* FePdO2 [R-3m, no. 166]: r2SCAN+U volume of the conventional unit cell (hexagonal axes) 140.9 Å³, number of formula units Z 3
* MoNi [Pmma, no. 51]: r2SCAN unit cell volume 51.64 Å³, number of atoms in the cell 4
* Sr2Ti2O5 [P42/mmc, no. 131]: r2SCAN unit cell volume 478.4 Å³, number of formula units Z 4, volume per atom 13.29 Å³
* Pr2Te4O11 [C2/c, no. 15]: r2SCAN+D4 cell volume V (Z = 4) 1051 Å³, volume per atom 15.45 Å³
* Na5LiS3 [Imm2, no. 44]: PET-OMat-S (machine-learned potential) unit-cell volume 402.3 Å³, number of formula units Z 2
* BaBiBS4 [C2/m]: PET-MAD-S 1.6 (machine-learned potential) unit cell volume 718.6 Å³, number of formula units Z 4
* CaZnSiO4 [Pnma, no. 62]: r2SCAN unit cell volume 343.3 Å³, number of atoms in the cell 28
* Li2CaMo2N4 [R-3m, no. 166]: r2SCAN conventional cell volume (hexagonal axes) 264.9 Å³, number of atoms in the cell 27
* LiGe [Immm, no. 71]: PBEsol unit cell volume (8 atoms) 150.2 Å³
* Co2MoVAs4 [P-6m2, no. 187]: PW91 cell volume V 121.3 Å³, number of formula units Z 1
* BaCu3O4 [Cmmm, no. 65]: PBE volume of the unit cell 247.9 Å³, number of formula units Z 2
* CaZn2Sn2 [I4/mmm, no. 139]: r2SCAN volume of the conventional unit cell (10 atoms) 233.0 Å³
* strontium metaniobate [P-31m, no. 162]: HSE06 volume of the conventional unit cell (9 atoms) 129.4 Å³
* Ag4AlGa3O8 [P-3m1, no. 164]: MACE-MPA-0 (machine-learned potential) unit-cell volume (16 atoms) 196.4 Å³
* TaMo7 [C2/m]: EAM (force field) cell volume V (Z = 2) 253.6 Å³
* CsCl-type sodium chloride: r2SCAN volume of the unit cell (2 atoms) 41.46 Å³
* Al8C3Si3 [Cm]: PBE unit cell volume 446.1 Å³, number of atoms in the cell 28
* potassium bismuthate [R-3c, no. 167]: vdW-DF unit cell volume (hexagonal axes) 492.7 Å³, number of formula units Z 6
* NbMoNi4Si6 [Pm]: LDA cell volume V (12 atoms) 161.9 Å³
* zincite (zinc oxide): rigid-ion Morse (force field) volume of the unit cell (Z = 2) 46.52 Å³
* IrCuGa4 [P4/mmm, no. 123]: BLYP unit cell volume (6 atoms) 110.9 Å³
* K2CdSiS4 [I-42m, no. 121]: BEEF-vdW unit-cell volume (Z = 2) 407.8 Å³
* Mo3Mn3B4 [Pm]: PBE cell volume V (Z = 1) 101.8 Å³, volume per atom 10.18 Å³
* BaScAl2O6 [R-3, no. 148]: MACE-MPA-0 (machine-learned potential) unit cell volume (hexagonal axes) 450.8 Å³, number of atoms in the cell 30, volume per atom 15.03 Å³